Simulation summary

ordered Mg0.5Zn2.5Hf2 in P4/mmm; DFT (r2SCAN); elastic tensor component C11 133 GPa; elastic tensor component C12 90.1 GPa; elastic tensor component C13 92.2 GPa; elastic tensor component C33 130 GPa; elastic tensor component C44 68.8 GPa; elastic tensor component C66 82.5 GPa